First-principles data

DFT-r2SCAN predicts that the Mössbauer hyperfine parameters of 193Ir in Ag₂IrLa₄ [C2/m, #12] has an Ir isomer shift δ (vs. Ir metal) of 3.67 mm/s.
DFT-r2SCAN gives MgScSn2 [P4/mmm] a V/N of 23 A^3/atom.
r²SCAN+rVV10 predicts that C8H8Cl2N4Pd [P-1] has a hole mass along the a-axis of 4.0 m₀.
DFT-r2SCAN gives GaNi₅S [P4/mmm, #123] a number of electrons in occupied 3p states per S atom of 4.6 and a DOS-weighted average of E − E_F over occupied S 3p states of -7.36 eV.
r²SCAN+rVV10 gives melt-quenched amorphous GeTeSe (atomic ratio Ge:Te:Se = 26:34:40) (remark: a learned potential made the glass) a density of 4.77 g/cm³.
DFT-PBEsol gives MoW₂NbSi₈ [Cmmm, #65] (remark: without LO-TO splitting) a highest phonon wavenumber at q = 0 (without LO–TO splitting) of 427 1/cm.
r²SCAN+rVV10 predicts that C₂H₆Br₂SSe [P2₁/c, #14] has a b-axis hole mass m_h,b of 5.0 m₀, a hole mass along the a-axis of 7.4 m₀ and a m_h* (⊥ ab plane) of 12 m₀.
DFT-r2SCAN gives Rb₂KCs₃O₆ [Imm2, #44] (under biaxial strain of -1.2% in the (001) plane) a V/N of 24 A^3/atom.
DFT-r2SCAN predicts that Tb₂OS₂ [P2₁/c, #14] (calculated at 300 K) has a median free path ℓ of the phonons that carry heat of 44 nm, a median group speed of heat-conducting phonon modes of 2.3 km s⁻¹ and a median phonon scattering time for heat-carrying modes of 17 ps.
DFT (LDA) predicts that a (0001)-oriented Al₃Ir surface [P6₃/mmc, #194] (15.5 Å thin film) has a surface energy γ of 1.6 J m-2.
r²SCAN+SOC predicts that hexagonal GeSe (remark: The undoped crystal's own electrons and holes change the coefficient by 10 μV/K or more up to 10¹⁹ per cm³ at 300 K, up to 10²⁰ at 600 K and up to 10²⁰ at 900 K, and the second set's often at heavier doping and lower temperature too. Those values, of which some even have their sign reversed, hang on the gap, and on giving electrons and holes the same relaxation time. r2SCAN usually makes a gap too narrow. HSE06 gives these bands a gap of 0.21 eV) has an undoped electrical conductivity over relaxation time along the a axis at room temperature of 0.61 ×10¹⁸ per Ω m s, an undoped electrical conductivity over relaxation time along the a axis at 600 K of 3.7 ×10¹⁸ per Ω m s, an undoped electrical conductivity over relaxation time along the a axis at 900 K of 8.7 ×10¹⁸ per Ω m s, an intrinsic electrical conductivity in the c direction divided by the relaxation time at room temperature of 0.53 ×10¹⁸ per Ω m s, an intrinsic electrical conductivity in the c direction divided by the relaxation time at 600 K of 2.5 ×10¹⁸ per Ω m s and an intrinsic electrical conductivity in the c direction divided by the relaxation time at 900 K of 4.9 ×10¹⁸ per Ω m s.
DFT-r2SCAN gives GdSr₂O₄ [Pbam, #55] a total magnetic moment per atom of 0.9 μB per atom.
DFT-r2SCAN predicts that SrMg2CrN4 [Pmn21] (remark: without LO-TO splitting) has a highest phonon wavenumber at q = 0 (without LO–TO splitting) of 897 1/cm.
DFT-HSE06 gives Rb₂Se₅ [P2₁2₁2₁, #19] a calculated E_g of 1.6 eV.
r²SCAN+SOC gives p-type transport in Zr₇Ba₂O₁₆ [R3̄, #148] a maximum PF/τ at room temperature of 6.2 ×10¹⁰ W/(m K² s) and a maximum PF/τ at 600 K of 15 ×10¹⁰ W/(m K² s).
DFT-HSE06 predicts that TmAsS [Pnma, #62] (remark: 4f levels left out) has a calculated E_g of 0.0 eV.
r²SCAN+rVV10 with HSE06 band edges gives Cl at the Se position (Cl(Se)) in AuAgTeSe₃ [P2₁/m, #11] (Wyckoff site 2e at 0.4, 0.25, 0.35, growth conditions giving the lowest defect formation energy) (remark: further charges may be stable) a formation energy with the Fermi level at midgap of 1.17 eV.
HLE17 gives Zn₃Hg₂SSe₄ [R3m, #160] a calculated direct band gap of 0.784 eV.
DFT-r2SCAN predicts that Cr₂PdNa₃S₆ [C2/m, #12] has a V/N of 18 A^3/atom.
DFT-r2SCAN gives Zn₂Hg₂MgTe₅ [R3m, #160] a heat of formation of -0.5 eV atom⁻¹.
DFT-r2SCAN gives Ga₄Ir₃Ru [Pmmm, #47] a Drude plasma energy ħΩ_p of 5.52 eV, an RMS Fermi velocity of 9.77 ×10⁵ m/s, a λ × ρ_0 of 16.5 ×10⁻¹⁶ Ω m², a minimum plasma frequency of 5.35 eV, a largest intraband plasma frequency of 5.64 eV and a resistivity–mean free path product along the best axis of 16.0 ×10⁻¹⁶ Ω m².
DFT-r2SCAN predicts that SrCa2HgF8 [Pmmm] has an absolute value of eQV_zz/h at the calcium nucleus of 0.452 MHz and a highest zero-field quadrupole resonance frequency of the Ca nuclei of 0.096 MHz.
rVV10 predicts that neutral Li at an interstitial site (Liᵢ) in Co₂TiSe₃ [P2₁/m, #11] (24-atom supercell, referenced to the pure elements) has an energy of formation of -1.4 eV.
DFT-PBEsol predicts that CdTaHf [P4/nmm, #129] (constrained to the HfTaAg lattice) has a basal-plane resistivity due to electron-phonon scattering at room temperature of 26.92 micro-ohm cm, an e-ph resistivity at room temperature (I ∥ c) of 52.93 micro-ohm cm, a total EPC strength λ of 0.543 and a mean free path of electrons at room temperature of 4.600 nm.
DFT-r2SCAN predicts that GaSrGe [P3m1, #156] has a first-neighbor distance r(Ga–Ge) of 2.50 Å and a first-neighbor distance r(Sr–Ga) of 3.26 Å.
r²SCAN+rVV10 gives AuKSe₂ [P4/mbm, #127] an effective hole mass parallel to the ab plane of 1.1 m₀ and a hole effective mass along [001] of 4.8 m₀.
r²SCAN+U predicts that VF₃ [P2₁/c, #14] has a μ_0M of 0.47 T.
DFT-HSE06 predicts that a chemically disordered alloy of Zr₀.₃₇₅Hf₀.₆₂₅O₂ [Pbca, #61] has a calculated E_g of 5.6 eV.
MACE-MPA-0 (machine-learned potential) predicts that Hg₂Mg₂S₃Se [Cmm2, #35] (remark: without LO-TO splitting) has a highest phonon wavenumber at q = 0 (without LO–TO splitting) of 304 1/cm.
DFT-r2SCAN predicts that In3Ga2 [P4/mbm] has a density of states at the Fermi level of 0.42 per eV per atom.
DFT-r2SCAN gives rosiaite (PbSb₂O₆) (calculated at 600 K) a cubic anharmonicity of the forces at classical thermal amplitudes as a percentage of the harmonic term of 18, a Γ_4ph as a percentage of Γ_total for heat-carrying phonons of 19 and a percentage contribution of tunneling to thermal conductivity of 12.
DFT-r2SCAN gives a (001)-oriented Mn₆MoTi₅ surface [Immm, #71] (6.2 Å thin film) (remark: doubtful) a surface energy γ of 2.0 J m-2.